Compound	Symmetry	Functional	Result
Sr4TaVO8	Cmmm	r²SCAN+U	dE_g/dP -12.5 meV/GPa; computed band gap volume deformation potential 1.67 eV; computed rate of change of the minimum vertical gap with the natural logarithm of volume 1.10 eV; relative change in magnetic moment per unit volumetric strain, (dM/M)/(dV/V) 0.28; K 134 GPa
InScO<sub>3</sub>	P6<sub>3</sub>/mmc, hexagonal	DFT-PBEsol	mean atomic volume 13 Å^3/atom